First-principles data

In<sub>3</sub>P<sub>2</sub>Sb in Imm2, no. 44 by PET-OMat-S (machine-learned potential) → conventional cell volume (Z = 2) 353.8 Å³
AlInZrTa in P4mm, no. 99 by r2SCAN → cell volume V 76.53 Å³, number of formula units Z 1
InV<sub>2</sub>C in P6<sub>3</sub>/mmc, no. 194 by r2SCAN → unit cell volume 106.1 Å³, number of formula units Z 2
In<sub>2</sub>Rh<sub>8</sub>TiHf<sub>5</sub> in P2/m, no. 10 by PET-OMAD-S (machine-learned potential) → conventional cell volume 263.7 Å³, number of formula units Z 1, volume per atom 16.48 Å³
GaBa<sub>2</sub>Se<sub>3</sub> in C2/m, no. 12 by r2SCAN → unit cell volume (24 atoms) 841.0 Å³, volume per atom 35.04 Å³
aluminum sulfide in R-3c, no. 167 by PET-MAD-S 1.6 (machine-learned potential) → unit cell volume (hexagonal axes) 518.4 Å³, number of atoms in the cell 30
Ga2AlN3 in P3m1 by PBEsol → volume of the unit cell 66.42 Å³, number of formula units Z 1
NiAu2InBi in P3m1 by HISS → volume of the unit cell 224.7 Å³, number of atoms in the cell 10
Pt<sub>7</sub>TaSi<sub>8</sub> in Pm, no. 6 by MACE-MPA-0 (machine-learned potential) → conventional cell volume (16 atoms) 246.1 Å³, volume per atom 15.38 Å³
AuSb2 in Pa-3 by r2SCAN → conventional cell volume (12 atoms) 305.4 Å³, volume per atom 25.45 Å³
Cu<sub>3</sub>Ru<sub>2</sub> in R-3m, no. 166 by HSEsol → volume of the conventional unit cell (hexagonal axes, Z = 3) 185.7 Å³
MgSiSe<sub>3</sub> in C2/m, no. 12 by r2SCAN+rVV10 → cell volume 496.8 Å³, number of atoms in the cell 20
Rb<sub>2</sub>TaI<sub>6</sub>O<sub>18</sub> in R-3, no. 148 by r2SCAN → unit cell volume (hexagonal axes) 1328 Å³, number of formula units Z 3, volume per atom 16.39 Å³
Pd<sub>2</sub>Ru<sub>2</sub>GeSi<sub>3</sub> in Pm, no. 6 by PBE → unit-cell volume 117.6 Å³, number of formula units Z 1
AlCd<sub>2</sub>AuSe<sub>4</sub> in I-42m, no. 121 by r2SCAN+D3(BJ) → volume of the unit cell (Z = 2) 417.5 Å³
ThSr<sub>2</sub>Te<sub>4</sub> in Cmmm, no. 65 by r2SCAN → unit cell volume 588.6 Å³, number of formula units Z 2
antimony trioxide in Pccn, no. 56 by r2SCAN+rVV10 → volume of the conventional unit cell (Z = 4) 325.8 Å³, volume per atom 16.29 Å³
Ag<sub>4</sub>Co in P-1, no. 2 by PBEsol → unit cell volume (5 atoms) 77.54 Å³
LaSi<sub>2</sub>NbO<sub>8</sub> in I-4m2, no. 119 by PBE → unit-cell volume 291.0 Å³, number of atoms in the cell 24, volume per atom 12.12 Å³
C15 Laves phase BaPd2 in Fd-3m by r2SCAN → cell volume V (24 atoms) 515.5 Å³, volume per atom 21.48 Å³
CoIrMoW in Pmmm, no. 47 by r2SCAN → unit cell volume (4 atoms) 55.42 Å³
K<sub>8</sub>SeO<sub>3</sub> in Pm-3m, no. 221 by PBE → conventional cell volume 320.4 Å³, number of atoms in the cell 12
CdAu<sub>2</sub>SiTe<sub>4</sub> in I-42m, no. 121 by r2SCANh → unit cell volume 488.2 Å³, number of formula units Z 2
Ga<sub>5</sub>PAs<sub>2</sub>Sb<sub>2</sub> in Imm2, no. 44 by PET-OMat-S (machine-learned potential) → cell volume 510.2 Å³, number of formula units Z 2
alpha-gallium oxide by r2SCAN → unit cell volume (hexagonal axes, Z = 6) 289.2 Å³
ZrHf<sub>2</sub>S<sub>6</sub> in C2/m, no. 12 by PBE+D3(BJ) → cell volume V 390.7 Å³, number of formula units Z 2
GeSiO4 in Cmmm by CHGNet 0.3.0+D3(BJ) (machine-learned potential) → volume of the unit cell 104.3 Å³, number of atoms in the cell 12
thorium heptaphosphide in P2<sub>1</sub>2<sub>1</sub>2<sub>1</sub>, no. 19 by r2SCAN → cell volume V 608.6 Å³, number of atoms in the cell 32
Y<sub>3</sub>C<sub>2</sub> in P-3m1, no. 164 by r2SCAN → unit cell volume (Z = 1) 106.4 Å³
Rh<sub>2</sub>BaGeAs in Fmm2, no. 42 by r2SCAN → volume of the unit cell 432.8 Å³, number of atoms in the cell 20
Ru<sub>4</sub>RhHf<sub>5</sub> in P4/mmm, no. 123 by r2SCAN → volume of the unit cell 168.2 Å³, number of formula units Z 1
GeSiCSn in Pmm2 by PBE → unit cell volume (Z = 1) 74.85 Å³